[PBEsol] tetragonal Cu₂SiSe₄ in I-42m, no. 121, (101) face, 4.7 Å thin film: WF = 5.6 eV